Simulation summary

Crystal; Symmetry; Functional; Mass-specific isochoric heat capacity at 298 K [J/(g K)]
MgF2; Pa-3; DFT-r2SCAN; 0.973
BaCO3 (barium carbonate); No. 15; DFT-r2SCAN; 0.420
La3BeInS7; No. 173; DFT-r2SCAN; 0.356
Ba3YScS6; R-3c; r2SCAN+rVV10; 0.347
PdRuF6; No. 148; DFT-r2SCAN; 0.515
CrWO3; No. 14; r2SCAN+U; 0.335
Na2CuSbS3; No. 14; DFT-r2SCAN; 0.499
Ag2MgF8; No. 14; DFT-r2SCAN; 0.580
spinel MgRh2O4; Fd-3m; DFT-r2SCAN; 0.432
Sm3WO6(BO3); No. 173; DFT-r2SCAN; 0.321
In3AsS3; Cm; r2SCAN+rVV10; 0.313
Tl2MoO4 (thallium molybdate); No. 5; DFT-r2SCAN; 0.252
Se2O5; P21/c; r2SCAN+rVV10; 0.544
wurtzite-stannite copper zinc germanium sulfide; -; DFT-r2SCAN; 0.457
CaMnSi2O6; C2/c; r2SCAN+U; 0.689
CaNbF7; No. 11; DFT-r2SCAN; 0.690
Ba3(AsO4)2 (barium arsenate); No. 166; DFT-r2SCAN; 0.368
Mg6FeO8; No. 225; r2SCAN+U; 0.820
NdVO4; I41/amd; DFT-r2SCAN; 0.431
CsNaHfO3; Cmcm; DFT-r2SCAN; 0.328
MnThSe3; No. 63; DFT-r2SCAN; 0.230
ZnBe2S3; No. 43; DFT-r2SCAN; 0.658
CaNbSbO6; No. 163; DFT-r2SCAN; 0.479
Ba2AlH7; No. 15; DFT-r2SCAN; 0.386